Calculated properties

* Ba2YPtO6 (Fm-3m): r2SCAN Pt–O nearest-neighbor distance 1.98 angstrom, Y–O nearest-neighbor distance 2.20 angstrom, Ba–O nearest-neighbor distance 2.96 angstrom
* ordered Mg1.5Zn0.5Ga (Cmmm): r2SCAN Mg–Ga nearest-neighbor distance 2.91 angstrom, Mg–Zn nearest-neighbor distance 2.92 angstrom
* CsVO3 (Pbcm): r2SCAN V–O nearest-neighbor distance 1.63 angstrom, Cs–O nearest-neighbor distance 3.10 angstrom
* Mg5InAl (C2/c): r2SCAN Mg–Al nearest-neighbor distance 2.85 angstrom, Mg–In nearest-neighbor distance 2.85 angstrom, minimum Mg–Mg interatomic distance 2.95 angstrom
* BaPdZnSb2 (P4/nmm): r²SCAN+rVV10 Pd–Sb nearest-neighbor distance 2.72 angstrom, Zn–Sb nearest-neighbor distance 2.78 angstrom, Ba–Sb nearest-neighbor distance 3.60 angstrom
* Rb3AgCu2Br8 (P-3m1): r²SCAN+rVV10 Cu–Br nearest-neighbor distance 2.29 angstrom, Ag–Br nearest-neighbor distance 2.73 angstrom, Rb–Br nearest-neighbor distance 3.27 angstrom
* tetragonal pentaerythritol (C5H12O4): r²SCAN+rVV10 H–O nearest-neighbor distance 0.98 angstrom, C–H nearest-neighbor distance 1.09 angstrom, minimum C–C interatomic distance 1.53 angstrom
* Pd5AgSe (P4/mmm): r2SCAN Pd–Se nearest-neighbor distance 2.53 angstrom, Pd–Ag nearest-neighbor distance 2.83 angstrom
* C5H9LiO2 (P21/c): r²SCAN+rVV10 H–C nearest-neighbor distance 1.09 angstrom, C–O nearest-neighbor distance 1.26 angstrom, Li–O nearest-neighbor distance 1.90 angstrom
* CsK2Al3F12 (R-3m): r2SCAN Al–F nearest-neighbor distance 1.75 angstrom, K–F nearest-neighbor distance 2.62 angstrom, Cs–F nearest-neighbor distance 2.81 angstrom
* K4U3O10 (Cmmm): r²SCAN+U U–O nearest-neighbor distance 1.95 angstrom, K–O nearest-neighbor distance 2.65 angstrom
* Li4PtHgGe2 (P-4m2): r2SCAN Li–Ge nearest-neighbor distance 2.58 angstrom, Pt–Ge nearest-neighbor distance 2.58 angstrom, minimum Li–Li interatomic distance 2.63 angstrom, Li–Hg nearest-neighbor distance 2.75 angstrom
* Nb2PdIn (Pmma): r2SCAN minimum Nb–Nb interatomic distance 2.80 angstrom, Pd–In nearest-neighbor distance 2.81 angstrom
* IrZn2 (P4/mmm): r2SCAN Ir–Zn nearest-neighbor distance 2.54 angstrom
* CaMg9Ga3 (C2/m): r2SCAN minimum Ga–Ga interatomic distance 2.84 angstrom, Mg–Ga nearest-neighbor distance 2.84 angstrom, Ca–Mg nearest-neighbor distance 3.49 angstrom
* ordered Y3Mg1.5Zn0.5 (P21/m): r2SCAN Y–Zn nearest-neighbor distance 2.98 angstrom, Y–Mg nearest-neighbor distance 3.17 angstrom
* Ti3IrPtIn3 (P-6): r2SCAN Ti–Ir nearest-neighbor distance 2.65 angstrom, Ti–Pt nearest-neighbor distance 2.74 angstrom, Pt–In nearest-neighbor distance 2.87 angstrom
* BaMg3Rh (Pm-3m): r2SCAN Mg–Rh nearest-neighbor distance 2.56 angstrom, Ba–Mg nearest-neighbor distance 3.63 angstrom
* K2Mg2SeS2 (C2/m): r²SCAN+rVV10 Mg–S nearest-neighbor distance 2.48 angstrom, Mg–Se nearest-neighbor distance 2.48 angstrom, K–Se nearest-neighbor distance 3.19 angstrom
* Ti2Ta (P-1): r2SCAN minimum Ti–Ti interatomic distance 2.72 angstrom, minimum Ta–Ta interatomic distance 2.79 angstrom
* Fr3PaTe8 (I-42m): r²SCAN+rVV10 minimum Te–Te interatomic distance 2.76 angstrom, Pa–Te nearest-neighbor distance 3.04 angstrom, Fr–Te nearest-neighbor distance 3.72 angstrom
* YbRuGe (P4/nmm): r2SCAN Ru–Ge nearest-neighbor distance 2.50 angstrom, Yb–Ru nearest-neighbor distance 2.94 angstrom
* KCaVO4 (Cmcm): r2SCAN V–O nearest-neighbor distance 1.68 angstrom, Ca–O nearest-neighbor distance 2.31 angstrom, K–O nearest-neighbor distance 2.57 angstrom
* C12H10N10Zn (P-1): r²SCAN+rVV10 C–H nearest-neighbor distance 1.07 angstrom, minimum N–N interatomic distance 1.15 angstrom, C–N nearest-neighbor distance 1.32 angstrom, minimum C–C interatomic distance 1.36 angstrom, Zn–N nearest-neighbor distance 1.95 angstrom
* Ba3PdSb2 (Pnma): r²SCAN+rVV10 Pd–Sb nearest-neighbor distance 2.87 angstrom, Ba–Pd nearest-neighbor distance 3.27 angstrom
* Y2NiCu4Ga3 (P-4m2): r2SCAN Cu–Ga nearest-neighbor distance 2.38 angstrom, Ni–Cu nearest-neighbor distance 2.41 angstrom, Y–Cu nearest-neighbor distance 3.07 angstrom
* Sr2FeAmO6 (Fm-3m): r²SCAN+U Fe–O nearest-neighbor distance 1.98 angstrom, Am–O nearest-neighbor distance 2.11 angstrom, Sr–O nearest-neighbor distance 2.89 angstrom
* Ba2Pt12Ga7 (P-6): r2SCAN Pt–Ga nearest-neighbor distance 2.45 angstrom, Ba–Pt nearest-neighbor distance 3.26 angstrom
* ZnInMoO4 (Imma): r²SCAN+U Zn–O nearest-neighbor distance 2.00 angstrom, Mo–O nearest-neighbor distance 2.14 angstrom, In–O nearest-neighbor distance 2.17 angstrom
* Ti5Al2 (C2/m): r2SCAN minimum Ti–Ti interatomic distance 2.79 angstrom, Ti–Al nearest-neighbor distance 2.82 angstrom
* Cd3F4 (Cmmm): r2SCAN Cd–F nearest-neighbor distance 2.32 angstrom
* ordered CaTe0.2Se0.8 (I4/m): r²SCAN+rVV10 Ca–Se nearest-neighbor distance 2.91 angstrom, Ca–Te nearest-neighbor distance 3.01 angstrom